We ran SCAN on TiCoPtAl (space group P4mm, #99) and found that its conventional cell volume is 53.76 Å³ and its number of formula units Z is 1.

When rock-salt YN (space group Fm-3m, #225) is calculated with WC, the conventional cell volume is 115.1 Å³, the number of formula units Z is 4 and the volume per atom is 14.39 Å³.

When NaHoO2 (space group C2/c, #15) is calculated with r²SCAN+rVV10, the conventional cell volume (32 atoms) is 421.8 Å³ and the volume per atom is 13.18 Å³.

We ran DFT (r2SCAN) on Co5Ga (space group C2/m, #12) and found that its conventional cell volume (12 atoms) is 135.5 Å³.

We ran SCAN on rock-salt InAs (space group Fm-3m, #225) and found that its conventional cell volume (Z = 4) is 181.6 Å³.

We ran r²SCAN+D3 on TlAgTe2 (space group I-4m2, #119) and found that its conventional cell volume (Z = 2) is 232.6 Å³.

We ran DFT (r2SCAN) on NpPd2Ge2 (space group P21/m, #11) and found that its conventional cell volume (Z = 2) is 188.5 Å³.

We ran hybrid DFT (HSE06) on Cd2SnSiAs4 (space group I-4, #82) and found that its conventional cell volume is 417.2 Å³, its number of formula units Z is 2 and its volume per atom is 26.07 Å³.

We ran r²SCAN+rVV10 on NiRuTaTe2 (space group Pnma, #62) and found that its conventional cell volume (20 atoms) is 403.6 Å³.

We ran MS2 on fcc Al and found that its conventional cell volume is 64.94 Å³ and its number of atoms in the cell is 4.

We ran HSEsol on AgCd2InS4 (space group Cm, #8) and found that its conventional cell volume is 388.2 Å³, its number of atoms in the cell is 16 and its volume per atom is 24.26 Å³.

When CaZrO (space group P3m1, #156) is calculated with DFT (r2SCAN), the conventional cell volume is 106.1 Å³ and the number of formula units Z is 2.

We ran PET-OMat-S+D3(BJ) (machine-learned potential) on WMoS3Se (space group Cm, #8) and found that its conventional cell volume (12 atoms) is 218.0 Å³.

When SrMg30MnO32 (space group P4/mmm, #123) is calculated with r²SCAN+U, the conventional cell volume (Z = 1) is 617.0 Å³.

When PbGe (space group P63mc, #186) is calculated with MACE-MPA-0 (machine-learned potential), the conventional cell volume is 127.6 Å³, the number of formula units Z is 2 and the volume per atom is 31.91 Å³.

We ran vdW-DF-cx on Sn2WS2 (space group P-6m2, #187) and found that its conventional cell volume (5 atoms) is 111.5 Å³.

When Cu7Co (space group Fm-3m, #225) is calculated with MACE-MPA-0 (machine-learned potential) (remark: not the ground state), the conventional cell volume is 380.6 Å³, the number of formula units Z is 4 and the volume per atom is 11.89 Å³.

We ran HSEsol on MgAs4 (space group P41212, #92) and found that its conventional cell volume (20 atoms) is 454.8 Å³ and its volume per atom is 22.74 Å³.

We ran PBE+D3(BJ) on AlB6P7 (space group Fmm2, #42) and found that its conventional cell volume (56 atoms) is 914.8 Å³ and its volume per atom is 16.34 Å³.

When Hf2InB2 (space group Cmmm, #65) is calculated with PET-MAD-S 1.6 (machine-learned potential) (remark: doubtful: it relaxed to a cell whose proportions differ from the given one's by over 8%), the conventional cell volume (10 atoms) is 152.0 Å³ and the volume per atom is 15.20 Å³.

When Be2HgZnSe4 (space group Cm) is calculated with DFT (PBEsol), the conventional cell volume is 335.1 Å³, the number of formula units Z is 2 and the volume per atom is 20.95 Å³.

When SrAs2Se3S (space group P1, #1) is calculated with DFT (r2SCAN), the conventional cell volume (Z = 1) is 202.6 Å³ and the volume per atom is 28.94 Å³.

When BaAl4 (space group I4/mmm, #139) is calculated with DFT (PBE), the conventional cell volume is 238.4 Å³ and the number of atoms in the cell is 10.

When TbNiSb (space group F-43m, #216) is calculated with DFT-LDA, the conventional cell volume (12 atoms) is 240.5 Å³ and the volume per atom is 20.04 Å³.

When Ba3In2As4 (space group C2/c, #15) is calculated with DFT (r2SCAN), the conventional cell volume (36 atoms) is 1176 Å³.

We ran DFT (PBE) on FeAu2Ni (space group P4/mmm) (remark: not the ground state) and found that its conventional cell volume is 59.52 Å³ and its number of formula units Z is 1.

When Mg3VO2N2 (space group R-3m, #166) is calculated with DFT (r2SCAN), the conventional cell volume (hexagonal axes) is 221.8 Å³, the number of atoms in the cell is 24 and the volume per atom is 9.240 Å³.

When Ni4TiGe3 (space group Im-3m, #229) is calculated with PET-OMat-S (machine-learned potential), the conventional cell volume (Z = 2) is 207.1 Å³.

When Ni6B5 (space group Cmcm) is calculated with DFT (r2SCAN), the conventional cell volume is 359.0 Å³ and the number of atoms in the cell is 44.

When B2 MgLa is calculated with DFT (r2SCAN), the conventional cell volume (Z = 1) is 63.02 Å³.

We ran SevenNet-0 (machine-learned potential) on ilmenite-type MgGeO3 (space group R-3, #148) and found that its conventional cell volume (hexagonal axes) is 303.1 Å³ and its number of atoms in the cell is 30.

When Mg3Zn5S6Te2 (space group P3m1) is calculated with HISS+SOC, the conventional cell volume is 365.8 Å³, the number of atoms in the cell is 16 and the volume per atom is 22.87 Å³.